Calculated properties

DFT-r2SCAN predicts that Ir4PtGa5 (P4/mmm) has a spectral extent of optical hyperbolicity of 0.00 eV and an average interband ε₂ between 800 and 2500 nm of 29.

DFT-r2SCAN predicts that SrNiAuP (P4/nmm) has a spectral extent of optical hyperbolicity of 0.00 eV and an average interband ε₂ between 800 and 2500 nm of 31.

DFT-r2SCAN gives ZnGa2Al (P4/mmm) a spectral extent of optical hyperbolicity of 0.00 eV and an average interband ε₂ between 800 and 2500 nm of 54.

DFT-r2SCAN gives NiCu5Al2 (P4/mmm) a spectral extent of optical hyperbolicity of 0.00 eV and an average interband ε₂ between 800 and 2500 nm of 23.